Simulation summary

r²SCAN+D3 gives CsTi3Bi5 (P6/mmm) a volume of the unit cell (Z = 1) of 271.1 Å³.
r2SCAN predicts that cristobalite-like BPO4 has a unit cell volume of 126.1 Å³ and a number of atoms in the cell of 12.